First-principles data

| Compound | Symmetry | System | Theory | Remark | Result |
|---|---|---|---|---|---|
| wurtzite GaN | - | Zn–Be defect pair ($\mathrm{Zn_{Ga}}$–$\mathrm{Be_{i}}$) | DFT-HSE06 | - | total spin moment for q = +1 0 μ_B |
| Si-I | - | Sn–Li defect pair ($\mathrm{Sn_{Si}}$–$\mathrm{Li_{i}}$) | DFT-HSE06 | - | total spin moment for q = +1 0 μ_B |
| 4H-SiC | - | vacancy–vacancy defect pair ($\mathrm{v_{C}}$–$\mathrm{v_{Si}}$) | DFT-HSE06 | another spin is within 0.1 eV | total spin moment for q = +1 1 μ_B; total spin moment for q = 0 2 μ_B |
| β-Si3N4 | P63/m | P on Si's site next to interstitial H | DFT-HSE06 | - | total spin moment for q = +2 0 μ_B; total spin moment for q = 0 0 μ_B; total spin moment for q = -2 0 μ_B |